Computed values

## NaIn2AlF6 [Fm-3m]
r2SCAN shifted to the HSE06 gap results
direct-transition absorption onset at α = 10 × 10⁴ cm⁻¹: 4.35 eV
absorption coefficient at 589 nm from direct transitions: 0.00 per μm
maximum theoretical PV efficiency for a 0.5-micrometer-thick absorber (direct absorption only): 0.0 %

## K3LiCu2F9 [P-3m1]
r2SCAN shifted to the HSE06 gap results
direct-transition absorption onset at α = 10 × 10⁴ cm⁻¹: 1.11 eV

## CsUCl4 [C2/c]
r2SCAN+U shifted to the HSE06 gap results
direct-transition absorption onset at α = 10 × 10⁴ cm⁻¹: 0.87 eV
maximum theoretical PV efficiency for a 0.5-micrometer-thick absorber (direct absorption only): 25.5 %

## β-SnWO4
r2SCAN shifted to the HSE06 gap results
direct-transition absorption onset at α = 10 × 10⁴ cm⁻¹: 4.74 eV
absorption coefficient at 589 nm from direct transitions: 0.00 per μm
maximum theoretical PV efficiency for a 0.5-micrometer-thick absorber (direct absorption only): 0.0 %